Calculated properties

Compound, Symmetry, Functional, Result
KICl2, P6_3/mmc, DFT-LDA, volume of the conventional unit cell (Z = 2) 294.7 Å³
Li2AgSn2, I41/amd, PET-MAD-S 1.6 (machine-learned potential), volume of the conventional unit cell (20 atoms) 419.0 Å³
Ta8NiPt3, P422, PET-OMat-S (machine-learned potential), volume of the conventional unit cell 206.9 Å³; number of atoms in the cell 12
Ta20N19, R-3m, DFT (r2SCAN), "volume of the conventional unit cell (hexagonal axes, 117 atoms) 1282 Å³"
Hf4C3N, Pm-3m, DFT (PBE), volume of the conventional unit cell 98.55 Å³; number of atoms in the cell 8
IrPt, P4/nmm, r²SCAN+SOC, volume of the conventional unit cell (Z = 2) 59.10 Å³; volume per atom 14.77 Å³
Nb2S3, P-31m, DFT (r2SCAN), volume of the conventional unit cell 363.4 Å³; number of formula units Z 4
Ti10CoAs5, I422, DFT (r2SCAN), volume of the conventional unit cell (32 atoms) 491.8 Å³
Ca3Sc2S5, R-3m, r²SCAN+rVV10, "volume of the conventional unit cell (hexagonal axes, 30 atoms) 608.4 Å³"
AuAg2Sn, I-4m2, MACE-MPA-0 (machine-learned potential), volume of the conventional unit cell 155.8 Å³; number of formula units Z 2
Ba4AsSe2I, P2/m, DFT (PBEsol), volume of the conventional unit cell 297.3 Å³; number of formula units Z 1
SrNb2S6, P-31m, BLYP, volume of the conventional unit cell (9 atoms) 239.9 Å³; volume per atom 26.66 Å³